Simulation summary

In2Mg3Sr in C2/m | r2SCAN | mean Bader atomic volume of strontium 23.0 Å³ | mean Bader atomic volume of magnesium 11.0 Å³ | mean Bader atomic volume of indium 54.6 Å³
Br6CoK3 in P21/c | r2SCAN+U+rVV10 | mean Bader atomic volume of potassium 21.6 Å³ | mean Bader atomic volume of cobalt 10.7 Å³ | mean Bader atomic volume of bromine 40.1 Å³
S4Sr2Th in Pbam | r2SCAN+rVV10 | mean Bader atomic volume of strontium 19.3 Å³ | mean Bader atomic volume of thorium 20.9 Å³ | mean Bader atomic volume of sulfur 33.2 Å³
Cu3SiSr3 in C2/m | r2SCAN | mean Bader atomic volume of strontium 22.6 Å³ | mean Bader atomic volume of copper 28.2 Å³ | mean Bader atomic volume of silicon 26.4 Å³
CdMgO4Pd in Imma | r2SCAN | mean Bader atomic volume of magnesium 4.6 Å³ | mean Bader atomic volume of cadmium 16.8 Å³ | mean Bader atomic volume of palladium 11.3 Å³ | mean Bader atomic volume of oxygen 12.8 Å³
Rb6Au2OF in R-3m | r2SCAN+rVV10 | mean Bader atomic volume of rubidium 29.3 Å³ | mean Bader atomic volume of gold 55.5 Å³ | mean Bader atomic volume of oxygen 18.5 Å³ | mean Bader atomic volume of fluorine 16.2 Å³
Rh2HfAl in P4/mmm | r2SCAN | mean Bader atomic volume of rhodium 21.0 Å³ | mean Bader atomic volume of hafnium 12.3 Å³ | mean Bader atomic volume of aluminum 7.3 Å³
AtAu4Cs7 in Cm | r2SCAN | mean Bader atomic volume of cesium 47.3 Å³ | mean Bader atomic volume of gold 57.2 Å³ | mean Bader atomic volume of astatine 70.9 Å³
BaCa2Mg3 in P4/mmm | r2SCAN | mean Bader atomic volume of barium 35.4 Å³ | mean Bader atomic volume of calcium 18.8 Å³ | mean Bader atomic volume of magnesium 44.9 Å³
CoYZn4 in Pmma | r2SCAN | mean Bader atomic volume of yttrium 16.1 Å³ | mean Bader atomic volume of cobalt 14.8 Å³ | mean Bader atomic volume of zinc 16.6 Å³
Ca2YbSbO6 in Pc | r2SCAN | mean Bader atomic volume of calcium 11.6 Å³ | mean Bader atomic volume of ytterbium 12.7 Å³ | mean Bader atomic volume of antimony 8.9 Å³ | mean Bader atomic volume of oxygen 14.1 Å³
Cs3Nb2Br9 in P63/mmc | r2SCAN+rVV10 | mean Bader atomic volume of cesium 36.8 Å³ | mean Bader atomic volume of niobium 14.1 Å³ | mean Bader atomic volume of bromine 35.9 Å³
Gd3Al2 in P42/mnm | r2SCAN | mean Bader atomic volume of gadolinium 24.6 Å³ | mean Bader atomic volume of aluminum 29.5 Å³
CrCs2LiS4 in Fddd | r2SCAN+rVV10 | mean Bader atomic volume of cesium 38.4 Å³ | mean Bader atomic volume of lithium 3.3 Å³ | mean Bader atomic volume of chromium 10.0 Å³ | mean Bader atomic volume of sulfur 35.5 Å³
AlRhZr2 in Amm2 | r2SCAN | mean Bader atomic volume of zirconium 15.9 Å³ | mean Bader atomic volume of rhodium 25.5 Å³ | mean Bader atomic volume of aluminum 18.5 Å³
FrI4K3 in P2/c | r2SCAN+rVV10 | mean Bader atomic volume of francium 45.5 Å³ | mean Bader atomic volume of potassium 23.8 Å³ | mean Bader atomic volume of iodine 64.0 Å³
BaLaMg2In2 in P-3m1 | r2SCAN | mean Bader atomic volume of barium 33.8 Å³ | mean Bader atomic volume of lanthanum 26.9 Å³ | mean Bader atomic volume of magnesium 12.5 Å³ | mean Bader atomic volume of indium 53.8 Å³
CsRbTl2F4 in P2/m | r2SCAN | mean Bader atomic volume of cesium 33.3 Å³ | mean Bader atomic volume of rubidium 26.1 Å³ | mean Bader atomic volume of thallium 29.7 Å³ | mean Bader atomic volume of fluorine 16.5 Å³
InMgPdSc in F-43m | r2SCAN | mean Bader atomic volume of scandium 12.4 Å³ | mean Bader atomic volume of magnesium 6.6 Å³ | mean Bader atomic volume of palladium 27.3 Å³ | mean Bader atomic volume of indium 27.7 Å³
HfPdPtZn in I-4m2 | r2SCAN | mean Bader atomic volume of hafnium 12.4 Å³ | mean Bader atomic volume of palladium 17.4 Å³ | mean Bader atomic volume of platinum 21.1 Å³ | mean Bader atomic volume of zinc 12.4 Å³
F2O7RaSi2Y2 in P-1 | r2SCAN | mean Bader atomic volume of radium 26.5 Å³ | mean Bader atomic volume of yttrium 12.3 Å³ | mean Bader atomic volume of silicon 2.8 Å³ | mean Bader atomic volume of oxygen 15.1 Å³ | mean Bader atomic volume of fluorine 14.7 Å³
I5In2Rb3 in C2/m | r2SCAN+rVV10 | mean Bader atomic volume of rubidium 30.3 Å³ | mean Bader atomic volume of indium 33.9 Å³ | mean Bader atomic volume of iodine 58.7 Å³
B6CaNi12 in R-3m | r2SCAN | mean Bader atomic volume of calcium 12.8 Å³ | mean Bader atomic volume of nickel 10.7 Å³ | mean Bader atomic volume of boron 8.0 Å³
LaRhZn in Pnma | r2SCAN | mean Bader atomic volume of lanthanum 21.5 Å³ | mean Bader atomic volume of rhodium 23.6 Å³ | mean Bader atomic volume of zinc 16.7 Å³